Calculated properties

[PBE] BaZnO2 in P3121: effective electron mass m_n* in the direction of lowest mass = 0.36 m₀, effective electron mass m_n* in the direction of largest mass = 0.40 m₀, m*_DOS,e = 0.38 m₀, interband spacing to the next-higher band at the electron band edge = 1.94 eV, smallest splitting between the lowest and next conduction bands near the conduction band minimum = 1.78 eV, hole effective mass in the lightest direction = 5.33 m₀
[r2SCAN+rVV10] CaBiO2Br in I4mm, #107: effective electron mass m_n* in the direction of lowest mass = 0.29 m₀, effective electron mass m_n* in the direction of largest mass = 1.51 m₀, m*_DOS,e = 0.50 m₀, interband spacing to the next-higher band at the electron band edge = 3.42 eV, smallest splitting between the lowest and next conduction bands near the conduction band minimum = 3.30 eV, hole effective mass in the lightest direction = 1.97 m₀